Calculated properties

Formula & Space group & Method & Cell volume V (hexagonal axes, 36 atoms) [Å³] \\
\hline
Hf2LuCo9 & R-3m & PBEsol & 460.6 \\